First-principles data

compound & space group & case & method & remark & result \\
\hline
tetradymite-type Bi$_{2}$Te$_{2}$Se & R$\bar{3}$m & Se$_\text{i}$, in the growth that favours it most & r2SCAN+rVV10 with HSE06 band edges & further charges may be stable & formation energy in the +2 charge state with the Fermi level at the valence band maximum 1.26 eV; formation energy in the +1 charge state with the Fermi level at the valence band maximum 1.48 eV; formation energy in the 0 charge state with the Fermi level at the valence band maximum 1.63 eV \\
Ca$_{2}$CuZn$_{2}$P$_{3}$ & P6$_{3}$/mmc & Ca$_\text{Zn}$, in the growth that favours it most & r2SCAN with HSE06 band edges & - & formation energy in the 0 charge state with the Fermi level at the valence band maximum 1.27 eV \\
AgMgGaSe$_{3}$ & Cm & Mg$_\text{Ag}$, in the growth that favours it most & r2SCAN+rVV10 with HSE06 band edges & - & formation energy in the +1 charge state with the Fermi level at the valence band maximum -0.39 eV; formation energy in the 0 charge state with the Fermi level at the valence band maximum 0.88 eV \\
GaAl2P3 & Cc & P on Ga's site, in the growth that favours it most & r2SCAN with HSE06 band edges & - & formation energy in the +2 charge state with the Fermi level at the valence band maximum -0.57 eV; formation energy in the +1 charge state with the Fermi level at the valence band maximum 0.61 eV; formation energy in the 0 charge state with the Fermi level at the valence band maximum 2.05 eV; formation energy in the -1 charge state with the Fermi level at the valence band maximum 4.26 eV; formation energy in the -2 charge state with the Fermi level at the valence band maximum 6.87 eV \\
ScAl3C3 & P63/mmc & interstitial H, in the growth that favours it most & r2SCAN with HSE06 band edges & - & formation energy in the +1 charge state with the Fermi level at the valence band maximum 0.52 eV; formation energy in the 0 charge state with the Fermi level at the valence band maximum 1.26 eV \\
scheelite lutetium niobate & - & Lu$_\text{i}$, in the growth that favours it most & r2SCAN with HSE06 band edges & - & formation energy in the +3 charge state with the Fermi level at the valence band maximum -5.58 eV; formation energy in the +2 charge state with the Fermi level at the valence band maximum -2.13 eV; formation energy in the +1 charge state with the Fermi level at the valence band maximum 1.61 eV \\
Ag$_{2}$ScInO$_{4}$ & P$\bar{3}$m1 & Ag$_\text{In}$, in equilibrium with the phases into which the crystal would decompose & r2SCAN with HSE06 band edges & further charges may be stable & formation energy in the -1 charge state with the Fermi level at the valence band maximum 2.62 eV; formation energy in the -2 charge state with the Fermi level at the valence band maximum 4.95 eV \\
α-dibismuth trimolybdenum dodecaoxide & - & H$_\text{i}$, in the growth that favours it most & r2SCAN with HSE06 band edges & - & formation energy in the +1 charge state with the Fermi level at the valence band maximum -2.02 eV; formation energy in the 0 charge state with the Fermi level at the valence band maximum 0.84 eV; formation energy in the -1 charge state with the Fermi level at the valence band maximum 4.74 eV \\
monoclinic Ba$_{2}$BiSbO$_{6}$ & - & v$_\text{Ba}$, in the growth that favours it most & r2SCAN with HSE06 band edges & - & formation energy in the 0 charge state with the Fermi level at the valence band maximum 2.48 eV; formation energy in the -2 charge state with the Fermi level at the valence band maximum 2.78 eV \\
Y3BiO3 & C2/m & F on O's site, site 4i at 0.31 0 0.59, in the growth that favours it most & r2SCAN with HSE06 band edges & further charges may be stable & formation energy in the +1 charge state with the Fermi level at the valence band maximum 0.38 eV; formation energy in the -1 charge state with the Fermi level at the valence band maximum 0.81 eV \\
zinc-blende InP & F-43m & interstitial Zn, in the growth that favours it most & r2SCAN+rVV10 with HSE06 band edges & further charges may be stable & formation energy in the +2 charge state with the Fermi level at the valence band maximum -0.05 eV \\
C$_{17}$H$_{15}$N$_{3}$O$_{4}$S & P$\bar{1}$ & Cl$_\text{O}$, site 2i at 0.48 0.56 0.74, in equilibrium with the phases into which the crystal would decompose & r2SCAN+rVV10 with HSE06 band edges & - & formation energy in the -1 charge state with the Fermi level at the valence band maximum 3.90 eV \\